Computed values

r2SCAN+rVV10 predicts that La6SbAs3Te2 in C2/m has a DOS at E$_F$ with SOC of 0.37 per eV per atom.
MACE-MPA-0 (machine-learned potential) gives Mg2V3O8 in C2/m (+1.5% biaxial strain in the (001) plane) a V/N of 11.2 A^3/atom.
r2SCAN+U predicts that rhombohedral NiMn(PO$_4$)$_2$ in R3 has a B/G ratio of 1.88, a speed of sound (longitudinal) of 7.85 km s⁻¹, a transverse sound velocity of 4.38 km s⁻¹, a mean acoustic wave velocity of 4.88 km s⁻¹, a Debye temp. of 645 K and a κ$_L$,min of 1.8 W m⁻¹ K⁻¹.
DFT-PBEsol gives rhombohedral MgIn$_2$TiO$_6$ in R3 a low-frequency dielectric constant of 18.4.